{"formula": "monoclinic Pr3AsS5Cl2", "sg": "Cc", "case": "(010)-oriented surface, top layer 2 Cl, then 3 Pr, As and 2 S", "xc": "r2SCAN meta-GGA", "remark": "4f levels left out", "filled surface states above valence top [eV]": 0.25, "empty surface states below conduction bottom [eV]": 0.34, "tensile surface stress averaged over directions [N/m]": 0.1}
{"formula": "orthorhombic As2SO6", "sg": "P21212", "case": "conduction-band electrons", "xc": "r2SCAN with spin–orbit coupling", "Seebeck coefficient at 900 K (doping 1e+18 per cm³) [μV/K]": -816, "Seebeck coefficient at 900 K (doping 1e+19 per cm³) [μV/K]": -618, "Seebeck coefficient at 900 K (doping 1e+20 per cm³) [μV/K]": -420, "Seebeck coefficient at 900 K (doping 1e+21 per cm³) [μV/K]": -229}
{"formula": "monoclinic Ge6Si5C3", "sg": "Cm", "case": "uniaxial [001] strain of +1%", "xc": "SevenNet-0 (machine-learned potential)", "remark": "doubtful: it relaxed to a cell whose proportions differ from the given one's by over 8%", "volume [Å³ per atom]": 17}
{"formula": "trigonal CoSnTeO6", "sg": "P-31c", "case": "(0001)-oriented surface, top layer half a plane of Co, then 3 O", "xc": "r2SCAN+U", "outer atoms move out from slab middle (Co) [Å]": -0.80}
{"formula": "monoclinic La3Co2Ge4", "sg": "C2/m", "xc": "r2SCAN meta-GGA", "nearest neighbours (Co–Ge) [Å]": 2.37, "nearest neighbours (La–Co) [Å]": 3.13, "nearest neighbours (La–Ge) [Å]": 3.13}
{"formula": "CdBr2(0001) (P63mc) [4H polytype]/Mg4Ta2O9(0001) (P-3c1) heterointerface", "xc": "r2SCAN+rVV10 with HSE06 band edges", "valence offset (film less substrate) [eV]": -1.13, "conduction offset (film less substrate) [eV]": -3.13}
{"formula": "BaPt", "sg": "P63/mmc", "xc": "r2SCAN with spin–orbit coupling", "remark": "The undoped crystal's own electrons and holes change the coefficient by 10 μV/K or more up to 10²¹ per cm³ at 300 K, up to 10²¹ at 600 K and up to 10²¹ at 900 K, and the second set's often at heavier doping and lower temperature too. Those values, of which some even have their sign reversed, hang on the overlap, and on giving electrons and holes the same relaxation time. HSE06 gives these bands no gap", "undoped Seebeck coefficient (a, 300 K) [μV/K]": -17, "undoped Seebeck coefficient (a, 600 K) [μV/K]": -24, "undoped Seebeck coefficient (a, 900 K) [μV/K]": -24, "undoped Seebeck coefficient (c, 300 K) [μV/K]": 0, "undoped Seebeck coefficient (c, 600 K) [μV/K]": -4, "undoped Seebeck coefficient (c, 900 K) [μV/K]": -5}
{"formula": "MnP-type PdGe", "sg": "Pnma", "xc": "r2SCAN meta-GGA", "density [g/cm³]": 9.21, "energy above competing phases [meV/atom]": -27, "cohesive energy [eV/atom]": 4.41, "states at Fermi level [per eV per atom]": 0.25}
{"formula": "hexagonal LaAg5", "sg": "P6/mmm", "xc": "DFT-LDA", "shear modulus [GPa]": 33, "Young's modulus [GPa]": 89}
{"formula": "Cu3VS4(110) (P-43m)/Si2N2O(110) (Cmc21) junction", "xc": "r2SCAN+rVV10", "shortest distance across [Å]": 1.86}
{"formula": "tetragonal RhPdBi4", "sg": "P4/mmm", "case": "(101)-oriented surface, 3.9-Å-thick slab", "xc": "DFT (PBEsol)", "surface energy [J/m²]": 0.6}
{"formula": "HfCrAl", "sg": "Imma", "xc": "r2SCAN meta-GGA", "remark": "With all its spins parallel, the crystal lies 251 meV per spin above this order in r2SCAN, which is far more than in the model. So its spins don't follow the model, and none of these values can be relied on", "mean spins with what they induce (Cr) [μB]": 11.89}
{"formula": "monolayer CF stacked on monolayer GeS", "xc": "r2SCAN+rVV10", "binding energy [meV/Å²]": 13.4, "spacing [Å]": 3.05, "interface dipole [eV]": -0.0578}
{"formula": "wurtzite BeO", "sg": "P63mc", "case": "Li_i center, under the most favorable growth conditions for the defect", "xc": "r2SCAN with HSE06 band edges", "remark": "further charges may be stable", "formation energy with Fermi level at valence band top (charge +1) [eV]": -2.63}
{"formula": "Cr3TeBr7", "sg": "P3m1", "xc": "r2SCAN+U+rVV10", "volume [Å³ per atom]": 27}
{"formula": "monoclinic Sr2La2FeTi3SiN7", "sg": "P21/m", "xc": "r2SCAN meta-GGA", "shear modulus [GPa]": 62, "Young's modulus [GPa]": 158}